Calculations on In2GaAlSb2As2 (Pmm2) with PBEsol yield a volume of the unit cell of 227.9 Å³ and a number of atoms in the cell of 8.

Calculations on HfSnWSe6 (P21/m, #11) with r2SCAN+rVV10 yield a volume of the conventional unit cell of 437.0 Å³ and a number of formula units Z of 2.

Calculations on Lu2PbF2 (R-3m, #166) with rVV10 yield a conventional cell volume (hexagonal axes) of 306.5 Å³ and a number of atoms in the cell of 15.

With LAK, we obtain for Pt2Al3 (P-3m1, #164) a unit-cell volume (5 atoms) of 80.69 Å³.

With r2SCAN+D3(BJ), we obtain for Ta2CrS5Se (Cm, #8) a unit cell volume of 349.2 Å³ and a number of atoms in the cell of 18.

With optPBE-vdW, we obtain for Re2NiSn3 (Cmmm, #65) a cell volume V of 240.2 Å³ and a number of formula units Z of 2.

With PET-OMat-S (machine-learned potential), we obtain for Co3Sn2S2 (R-3m, #166) a unit cell volume (hexagonal axes) of 330.8 Å³ and a number of formula units Z of 3.

Calculations on RhPd2Sb6 (P-31m) with r2SCAN yield a unit cell volume of 211.3 Å³ and a number of atoms in the cell of 9.

Calculations on MgTi4S8 (R-3m, #166) with r2SCAN yield a unit cell volume (hexagonal axes, Z = 3) of 738.3 Å³.

Calculations on SrSc2IrO6 (R3, #146) with r2SCAN yield a unit-cell volume (hexagonal axes, 240 atoms) of 2890 Å³ and a volume per atom of 12.04 Å³.

With rev-vdW-DF2, we obtain for CdSn3O4 (P4mm, #99) a cell volume V of 144.3 Å³ and a number of atoms in the cell of 8.

With r2SCAN+D3(BJ), we obtain for W3MoS4Te4 (Pm) a cell volume of 267.0 Å³ and a number of formula units Z of 1.